Calculated properties

sillimanite (Al2SiO5) (Pnma), temperature: 600 by Boltzmann equation in r²SCAN => r2SCAN direction-averaged lattice thermal conductivity κL at 600 K 8.6 W/m-K, lattice contribution to the thermal conductivity along the least conducting axis at 600 K, calculated by solving the BTE with the r²SCAN functional 6.11 W/m-K, ratio of maximum to minimum directional lattice thermal conductivity at 600 K from the Boltzmann transport equation with the r2SCAN functional 2.17, average relative linewidth ⟨Γ/ω⟩ at 600 K from the r2SCAN phonon Boltzmann equation 2.04 %, wave-like tunneling fraction of the lattice thermal conductivity at 600 K from the Boltzmann transport equation with r2SCAN 14.60 %